## HfIrSi (Pnma)
r2SCAN results
mean atomic volume: 15.7 Å3/atom

## Tl<sub>2</sub>Ca<sub>2</sub>RuO<sub>6</sub> (C2/m)
r2SCAN results
DOS at the Fermi level (SOC included): 0.15 per eV per atom

## InAs0.5625P0.4375/InAs on InAs(001)
HSE06 + SOC results
electron barrier from the first layer into the second layer: -0.199 eV
hole barrier from the first layer into the second layer: -0.109 eV
computed energy gap of the first layer: 0.607 eV
computed energy gap of the second layer: 0.300 eV

## BaAuSeF (Cmme), conduction electrons
r2SCAN + SOC results
Seebeck coefficient (1e+18 cm⁻³ doping, 900 K): -642 μV/K
Seebeck coefficient (1e+19 cm⁻³ doping, 900 K): -444 μV/K
Seebeck coefficient (1e+20 cm⁻³ doping, 900 K): -257 μV/K
Seebeck coefficient (1e+21 cm⁻³ doping, 900 K): -112 μV/K

## GeAs<sub>2</sub>S<sub>5</sub> (Cc), spin-unpolarized
r2SCAN+rVV10 results
mean atomic volume: 24.8 Å3/atom

## a-Ga<sub>0.39</sub>Zn<sub>0.39</sub>In<sub>0.22</sub>O<sub>1.3</sub>
r2SCAN+rVV10 results
remark: a learned potential made the glass; this method failed its lab check; its conductivities tend to be low
harmonic Allen-Feldman heat conductivity at room temperature: 0.774 W/m-K
thermal diffusivity a (T = 300 K): 0.301 mm²/s

## Hf2Co (C2/m)
r2SCAN results
average Hf Bader charge: 0.89 e
average Co Bader charge: -1.78 e

## Ba<sub>2</sub>Pt<sub>6</sub>CuSi (R-3m)
r2SCAN results
incompressibility: 122 GPa

## NaHgAsS<sub>4</sub> (I-4)
r2SCAN+rVV10 results
calculated density: 4.33 g/cm3
energy above the convex hull of competing phases: 56 meV atom⁻¹
cohesive energy of the solid: 2.89 eV per atom

## SrIrGa<sub>3</sub> (I4mm), Ir-193 Mossbauer data
r2SCAN results
iridium isomer shift referenced to metallic iridium: 0.60 mm/s
Mössbauer quadrupole splitting of iridium: 0.00 mm/s

## Zn<sub>2</sub>Si<sub>2</sub>Sb<sub>3</sub>As (C2)
r2SCAN results
calculated density: 5.033 g/cm3
⟨d<sub>NN</sub>⟩: 2.487 angstrom
unit-cell parameter a: 13.05 angstrom
b lattice parameter: 5.965 angstrom
c-axis length: 5.939 angstrom
cell angle beta (conventional cell): 116.5 deg

## TiCuCoAl (F-43m)
PBEsol results
lowest q = 0 optical phonon frequency ν<sub>opt</sub> (minus sign if imaginary): 128.0 cm⁻¹

## PtTe<sub>2</sub>/BiI<sub>3</sub> bilayer
r2SCAN+rVV10 results
remark: unreliable, as it has next to no gap
interlayer binding energy per unit area: 11.6 meV/Å^2
interlayer separation: 3.76 angstrom
interface dipole Δ: 0.0378 eV

## trigonal SrMg<sub>2</sub>Sb<sub>2</sub> (10-11) on palmierite-type Ba<sub>3</sub>V<sub>2</sub>O<sub>8</sub> (01-15)
r2SCAN+rVV10 results
work of separation: 0.709 J m⁻²
closest atomic contact across the interface: 1.96 angstrom
interface dipole Δ: 0.752 eV

## Y<sub>2</sub>Pt<sub>2</sub>Ga (C2/c)
r2SCAN results
electron occupation of the 4p subshell per gallium atom: 2.5
gallium 4p band centre (filled states only, Fermi level at zero): -2.93 eV

## ordered In<sub>1.5</sub>Ga<sub>1.5</sub>Se<sub>4</sub> (R-3m), neutral Ga-on-Se antisite defect (next to 1 Ga and 3 In), 28-atom supercell
r2SCAN results
mean outward relaxation of the nearest neighbours around the defect: -0.098 angstrom
maximum host-atom displacement: 0.240 angstrom

## boron nitride (BN) (F-43m), complex formed by a B vacancy defect and an O-for-N substitution
HSE06 results
donor level (+1/0) above E<sub>v</sub>: 0.63 eV
donor level (+1/0) below E<sub>c</sub>: 5.17 eV
acceptor level (0/−1) above E<sub>v</sub>: 2.22 eV
acceptor level (0/−1) below E<sub>c</sub>: 3.57 eV
double acceptor level (−1/−2) above E<sub>v</sub>: 2.90 eV
double acceptor level (−1/−2) below E<sub>c</sub>: 2.90 eV

## Nb5Pd (P4/mmm)
PBEsol results
remark: doubtful: two programs disagree under PBEsol
reflectance R at λ = 589 nm: 65.10 %
refractive index at a wavelength of 589 nm: 2.705
imaginary refractive index (589 nm): 4.156

## C<sub>20</sub>H<sub>16</sub>N<sub>4</sub>O<sub>16</sub>Yb<sub>2</sub> (P-1)
r2SCAN+rVV10 results
E_above_hull: 127 meV atom⁻¹
cohesive energy of the solid: 5.35 eV per atom
calculated density: 2.72 g/cm3
energy of formation including the spin-orbit interaction: -0.861 eV per atom

## La<sub>3</sub>As<sub>2</sub>Se (Immm)
r2SCAN+rVV10 results
elastic shear modulus: 43 GPa
modulus of elasticity in tension: 109 GPa

## Sr<sub>3</sub>SiP<sub>4</sub> (Pnma)
r2SCAN results
Sr RMS displacement per axis at 298 K: 0.102 angstrom
Si RMS displacement per axis at 298 K: 0.088 angstrom
P RMS displacement per axis at 298 K: 0.096 angstrom

## 1T-vanadium disulfide (P-3m1), j: 0.77, double counting: fixed, kelvin: 600
PBEsol+DMFT at 600 K with J = 0.77 eV and a fixed double counting results
magnetic-ion share of the DMFT DOS at the gap edge where that share is smaller (0 if gapless or if a wide band sets the gap): 0.00 %

## Rb2V3O8 (P4bm), at 300 K
r2SCAN+U results
median v<sub>g</sub> of heat-carrying phonons along the direction of lowest κ: 1.7 km/s
median τ of heat-carrying phonons along the direction of lowest κ: 2.9 ps

## ZnSbN (Cm)
r2SCAN+rVV10 results
interband contribution to ε<sub>2</sub> at 0.5 eV: 1.3
interband contribution to ε<sub>2</sub> at 0.75 eV: 8.6
interband contribution to ε<sub>2</sub> at 1 eV: 9.7
interband contribution to ε<sub>2</sub> at 1.25 eV: 4.4
interband contribution to ε<sub>2</sub> at 1.5 eV: 4.5
interband contribution to ε<sub>2</sub> at 2 eV: 2.2